DFT results

r²SCAN run on Pd4HfMg3 in I4/mmm, no. 139 finished: energy above the convex hull = 8 meV atom⁻¹, cohesive energy per atom = 4.20 eV/atom, density of states at the Fermi level = 0.53 per eV per atom, unenhanced Sommerfeld coefficient γ = 10.08 mJ/(mol K²), density ρ = 8.54 g/cm3, ΔHf (incl. SOC) = -0.710 eV/atom
r²SCAN run on Co2V4C in Fd-3m, no. 227 finished: energy above the convex hull = 20 meV atom⁻¹, cohesive energy per atom = 5.42 eV/atom, density of states at the Fermi level = 0.54 per eV per atom, unenhanced Sommerfeld coefficient γ = 8.96 mJ/(mol K²), density ρ = 6.94 g/cm3
r2SCAN+rVV10 run on Ba6As2PTe in P21/c, no. 14 finished: energy above the convex hull = 125 meV atom⁻¹, cohesive energy per atom = 3.86 eV/atom, density of states at the Fermi level = 0.31 per eV per atom, unenhanced Sommerfeld coefficient γ = 7.3 mJ/(mol K²), density ρ = 4.51 g/cm3, ΔHf (incl. SOC) = -1.311 eV/atom
r²SCAN run on a-WZrB (atomic ratio W:Zr:B = 51:13:36) (remark: a learned potential made the glass) finished: vibrational entropy at room temperature = 3.13 k_B per atom, zero-point vibrational energy = 54.6 meV atom⁻¹
r²SCAN run on Ag6YO8Cl in Fm-3m, no. 225 finished: energy above the convex hull = 0.0 meV atom⁻¹, cohesive energy per atom = 3.64 eV/atom, density of states at the Fermi level = 0.60 per eV per atom, unenhanced Sommerfeld coefficient γ = 22.6 mJ/(mol K²), density ρ = 6.17 g/cm3
r²SCAN run on Hf5Sc in P-62m, no. 189 finished: energy above the convex hull = 0.0 meV atom⁻¹, cohesive energy per atom = 5.98 eV/atom, density of states at the Fermi level = 0.60 per eV per atom, unenhanced Sommerfeld coefficient γ = 8.46 mJ/(mol K²), density ρ = 11.51 g/cm3, ΔHf (incl. SOC) = -0.008 eV/atom
r2SCAN+rVV10 run on Cs3CrS4 in Cm finished: energy above the convex hull = 60 meV atom⁻¹, cohesive energy per atom = 3.46 eV/atom, density of states at the Fermi level = 0.31 per eV per atom, unenhanced Sommerfeld coefficient γ = 5.84 mJ/(mol K²), density ρ = 3.73 g/cm3
r²SCAN run on alpha-magnesium sulfate (MgSO4) finished: CV at 50 K = 9.6 J/(mol K), CV at 100 K = 34.8 J/(mol K), CV at 200 K = 71.4 J/(mol K), CV at 298 K = 94.2 J/(mol K), CV at 600 K = 127.2 J/(mol K), CV at 1000 K = 140.4 J/(mol K) [observed: MgSO4 (phase not stated): heat capacity 96.5 J/(mol K) (298 K)]